DFT results

With r²SCAN, we obtain for the trigonal dititanium carbide (0001) surface [#166] (outermost layer Ti, subsurface C) an outward shift δz of outer Ti atoms with respect to mid-slab of -0.03 Å. Calculations on MgNiGa [Imma] with r²SCAN yield a size of the Ni NMR quadrupolar coupling C_Q of 12.6 MHz, a highest NQR transition frequency for Ni of 6.44 MHz, a principal EFG component V_zz at the Ga site of -6.84 ×10²¹ V/m², an asymmetry parameter η of the Ga EFG tensor of 0.72, a size of the Ga NMR quadrupolar coupling C_Q of 28.3 MHz and a highest NQR transition frequency for Ga of 15.3 MHz. Calculations on Ca₂Rh₃Sb [#166] (face: (0 0 1)) with PBEsol yield a (001) surface energy (lowest-energy termination) of 0.64 J/m^2 and a (001) work function for the energetically most favorable termination of 2.92 eV. Calculations on Sr₃Au₂Sn₃Pb [#1] (Cm order with 67% unlike pairs) with HSE06 (remark: doubtful: it includes the strain energy of another functional's geometry) yield a relative energy taking the Cm atomic ordering with 33% unlike-species pairs as zero of -9.409 meV per atom.